First-principles data

| crystal | symmetry | method | result |
|---|---|---|---|
| Sc15Os5C19 | Cm | r2SCAN+rVV10 | unit cell volume 916.5 Å³; number of formula units Z 2 |
| Fe2CrGe | Fm-3m | DFT-r2SCAN | unit cell volume (16 atoms) 192.5 Å³ |